DFT results

crystal	symmetry	case	method	remark	result
BaIr2AsP	I4mm	-	r2SCAN	-	Ba 5d contribution to N(EF) in states per eV per Ba atom 0.71; Ir 5d contribution to N(EF) in states per eV per Ir atom 0.40; As 4s contribution to N(EF) in states per eV per As atom 0.045; As 4p contribution to N(EF) in states per eV per As atom 0.38; P 3p contribution to N(EF) in states per eV per P atom 0.28
ordered Hf0.5Zr0.5STe	Cm	-1% biaxial strain in the (100) plane	rVV10	-	lowest zone-centre optic mode frequency (negative when imaginary) 61.28 1/cm
Ba2MoN2	P2_12_12	-	r2SCAN	-	crystal density 4.66 g/cc; E_hull (compound itself excluded from the hull) 61 meV atom⁻¹; crystal binding energy relative to isolated atoms 4.66 eV/atom; total DOS at the Fermi energy 0.14 per eV per atom
BaMgAs2	Fmm2	-	r2SCAN+SOC	The undoped crystal's own electrons and holes change the coefficient by 10 μV/K or more up to 10²⁰ per cm³ at 300 K, up to 10²¹ at 600 K and up to 10²¹ at 900 K, and the second set's often at heavier doping and lower temperature too. Those values, of which some even have their sign reversed, hang on the gap, and on giving electrons and holes the same relaxation time. r2SCAN usually makes a gap too narrow. HSE06 gives these bands a gap of 0.12 eV	intrinsic Scc(300 K) -112 μV K⁻¹; intrinsic Scc(600 K) -104 μV K⁻¹; intrinsic Scc(900 K) -112 μV K⁻¹